AlFe3V2 (space group P4/mmm, tetragonal)
functional: GGA-PBEsol
unit cell volume (Z = 1): 68.07 Å³